Calculated properties

Q: What does PET-MAD-S 1.6+D3(BJ) (machine-learned potential) give for Sb₂SSeI₂ (P2₁/m, No. 11)?
A: The unit cell volume (Z = 2) is 372.1 Å³ and the volume per atom is 31.00 Å³.

Q: What does mBEEF give for Ta2CAs (R3m)?
A: The unit cell volume (hexagonal axes) is 164.8 Å³ and the number of formula units Z is 3.

Task: estimate the r2SCAN+rVV10 result for intermetallic Hf₂TcPd (Fm3̄m, No. 225).
Answer: unit cell volume 277.8 Å³ and number of formula units Z 4

Task: estimate the PBEsol result for the tin lead silicide Sn₂Pb₃Si₃ (R3m, No. 160).
Answer: unit cell volume (hexagonal axes, Z = 3) 665.3 Å³

Task: estimate the PET-MAD-S 1.6+D3(BJ) (machine-learned potential) result for InGaI6 (C2).
Answer: unit cell volume (16 atoms) 589.4 Å³

Q: What does r²SCAN give for NaCaP (F-43m)?
A: The unit cell volume is 308.8 Å³, the number of formula units Z is 4 and the volume per atom is 25.73 Å³.

Task: estimate the rVV10 result for YAlBN3 (P-3m1).
Answer: unit cell volume (Z = 2) 169.3 Å³

Task: estimate the BEEF-vdW result for the lithium zinc phosphide LiZnP (F4̄3m, No. 216).
Answer: unit cell volume (Z = 4) 192.1 Å³

Task: estimate the r2SCAN+D3(BJ)+SOC result for intermetallic Hf₂CuGa (Fm3̄m, No. 225).
Answer: unit cell volume (16 atoms) 272.0 Å³

Task: estimate the LDA result for monoclinic MoTe₂.
Answer: unit cell volume (Z = 4) 297.6 Å³

Q: What does LDA give for intermetallic PdIn₂ (Fm3̄m, No. 225)?
A: The unit cell volume is 247.9 Å³ and the number of atoms in the cell is 12.

Task: estimate the PBE result for intermetallic PtFe (Pm3̄m, No. 221) (remark: not the ground state).
Answer: unit cell volume 28.54 Å³ and number of atoms in the cell 2